Simulation summary

CsSbSe2 (space group P21/c) | r2SCAN+rVV10 | volumetric mass density 4.85 g/cm3 | ΔE vs. competing phases -19 meV atom⁻¹ | cohesive energy E_c 3.08 eV/atom; vs lab value: density = 4.92 g/cm³ (direct density measurement)
Mo2Ni(101) (space group I4/mcm), thickness t = 5.5 Å | GGA-PBEsol | WF 4.63 eV
Er2CdS4 (space group Fd-3m) | r²SCAN | Er 5d electron count per atom (filled states) 1.8 | Cd 4d electron count per atom (filled states) 10 | centroid of the occupied Cd 4d PDOS (E_VBM = 0) -7.57 eV | S 3p electron count per atom (filled states) 4.9 | centroid of the occupied S 3p PDOS (E_VBM = 0) -1.74 eV
Rb2NaCoH6 (space group P-3m1), sheared by +3.6% between the [0001] and [1-100] axes | r²SCAN | median photon energy of the optical transitions 6.837 eV | E_strain 0.320 meV atom⁻¹ | shear stress 0.159 GPa
YSc4Hf (space group Amm2) | SevenNet-l3i5 (machine-learned potential) (remark: without LO-TO splitting) | highest phonon wavenumber at q = 0 (without LO–TO splitting) 181 cm⁻¹
Ba3Fe2SnO9 (space group P-3m1) | HSE | calculated band gap in one spin channel 2.76 eV
AgAu3Sn (space group C2/c) | GGA-PBEsol | minimum optical phonon frequency ω_min at the Γ point (imaginary modes negative) 41.92 cm⁻¹
CCTO (CaCu3Ti4O12) | r²SCAN | d_NN(Cu–O) 1.96 angstrom | d_NN(Ti–O) 1.96 angstrom | d_NN(Ca–O) 2.60 angstrom
CdGaAlSSe3 (space group P1) | HSE12 | minimum optical phonon frequency ω_min at the Γ point (imaginary modes negative) 67.51 cm⁻¹
C13H12ClN3O3S (space group P-1) | r2SCAN + spin-orbit coupling | spin splitting of the valence band 0.00 meV | VB spin-splitting coefficient α 0.00 eV Å | conduction-band spin splitting 0.00 meV | SOC-induced spin-splitting parameter α (conduction band) 0.00 eV Å
Zr2RuSi2 (space group Immm), -1% uniaxial strain along [001] | HSE (remark: without LO-TO splitting) | highest phonon wavenumber at q = 0 (without LO–TO splitting) 438 cm⁻¹
Pr3Sn (space group Pm-3m) | r²SCAN | rigidity modulus 24.7 GPa | Young's modulus of elasticity 63.2 GPa | Poisson's ratio 0.28 | volumetric mass density 7.23 g/cm3 | bulk modulus (K) 47.4 GPa | Ranganathan–Ostoja-Starzewski anisotropy index 0.37
Ti6C3O2 (space group C2/m) | r²SCAN (remark: metallic, and in good metals electrons carry most of the heat) | κ_e (Wiedemann–Franz, 300 K) 25 W/m·K | bulk/shear modulus ratio 1.56 | longitudinal sound velocity v_L 8.90 km s⁻¹ | shear-wave speed c_s 5.24 km s⁻¹ | Debye sound velocity v_D 5.80 km s⁻¹ | Debye temperature θ_D 782 K | κ_L,min 2.2 W/m·K
Mg4Rh5In (space group P4/mmm) | r²SCAN | ratio of absorption cross-section to particle volume for a small sphere suspended in water at wavelengths of 400 to 700 nm 24 μm²/μm³ | ratio of absorption cross-section to particle volume for a small sphere suspended in water at wavelengths of 700 to 1350 nm 6.8 μm²/μm³
C15H18O4S (space group P-1) | r2SCAN+rVV10 | S 3p electron count per atom (filled states) 2.8 | centroid of the occupied S 3p PDOS (E_VBM = 0) -4.83 eV
MgSeO4 (space group Pnma), Cl on O's site, site 4c at 0.12 0.25 0.79 | r2SCAN with HSE06 band edges (remark: further charges may be stable) | charge-state transition level (1+/1-) referenced to the VBM 3.00 eV | charge-state transition level (1+/1-) under the CBM 2.62 eV
Zr8O3N2(101) (space group C2/m) | r²SCAN | WF 3.42 eV
RbSc2Cl6 (space group C2/m) | r2SCAN+rVV10 | d_NN(Sc–Cl) 2.51 angstrom | d_NN(Rb–Cl) 3.22 angstrom
BiSiF7 (space group P21) | r²SCAN | maximum Pockels coefficient r_max 2.11 pm/V | largest EO figure of merit n³r 7.92 pm/V | max. EO figure of merit n³r/ε_r (ε_r parallel to the field) 0.72 pm/V
LaYGaAl (space group Amm2) | r²SCAN | formation energy from the elements -0.57 eV/atom
RbAg2IrBr8 (space group P-1) | r2SCAN+rVV10 | formation energy from the elements -0.60 eV/atom
Tb3CuSiSe7 (space group P63), copper vacancy | r2SCAN with HSE06 band edges (remark: further charges may be stable) | number of singly occupied orbitals in the 0 charge state 1 | number of singly occupied orbitals in the -1 charge state 0.00
Li3LaI6 (space group C2) | r2SCAN+rVV10 | calculated direct band gap 3.54 eV | calculated SOC-corrected band gap 3.15 eV
FeBeSi (space group I4mm) | r²SCAN | volume per atom 9.5 Å³/atom
rhombohedral LaGaO3 | r²SCAN | formation energy from the elements -2.96 eV/atom
Cu2In2TeS3 (space group C2) | HSE | calculated VBM–CBM gap 1.04 eV
La2Au4Sn3Ge (space group P-4m2) | r²SCAN | La 5d electron count per atom (filled states) 2.1 | normalized first moment of the occupied La 5d projected density of states about E_F -2.39 eV | La 4f electron count per atom (filled states) 0.2 | normalized first moment of the occupied La 4f projected density of states about E_F -1.59 eV | Au 5d electron count per atom (filled states) 9.6 | normalized first moment of the occupied Au 5d projected density of states about E_F -5.23 eV
InGa3P3Sb (space group P3m1) | SOGGA | formation energy from the elements -0.18 eV/atom
C20H10BF2N3S4 (space group P-1), C vacancy, site 2i at 0.26 0.98 0.23, in equilibrium with the phases into which the crystal would decompose | r2SCAN+rVV10 with HSE06 band edges | defect formation energy at the valence band maximum (q = 0) 0.52 eV
Mg2Ni3Ir (space group P63/mmc) | r²SCAN | calculated SOC-corrected band gap 0.00 eV
LuAlCO (space group R-3m) | RS-DDH | calculated VBM–CBM gap 1.34 eV
Ba2LaAsO6 (space group Fm-3m), at a temperature of 300 K | r²SCAN | percentage ratio of third-order to harmonic forces under classical thermal sampling 12 | % of heat-carrying phonon scattering from 4ph processes 19 | wave-like tunneling share of κ_L in percent 7